Calculated properties

formula & space group & system & functional & result \\
\hline
Sc$_3$Cu$_2$In$_3$ & P$\bar{6}$2m, hexagonal & - & r²SCAN & Im ε$_{inter}$ at ħω = 0.5 eV 48; Im ε$_{inter}$ at ħω = 0.75 eV 30; Im ε$_{inter}$ at ħω = 1 eV 32; Im ε$_{inter}$ at ħω = 1.25 eV 32; Im ε$_{inter}$ at ħω = 1.5 eV 19; Im ε$_{inter}$ at ħω = 2 eV 19 \\
TiGe$_2$(010) deposited on GaSb(111)A & - & - & r²SCAN+rVV10 & shortest nearest-neighbour distance across the interface 2.58 Å; interface dipole 0.12 eV \\
hexagonal GaN & - & Ca incorporated on the Ga sublattice next to Li incorporated on the Ga sublattice ($\mathrm{Ca_{Ga}}$–$\mathrm{Li_{Ga}}$) & r²SCAN & (2−/3−) CTL above the VBM 1.68 eV \\
Li$_2$CePN & I4/mcm, tetragonal & - & r²SCAN & electron eff. mass (ab plane) 0.48 mₑ; c-axis electron effective mass 11 mₑ \\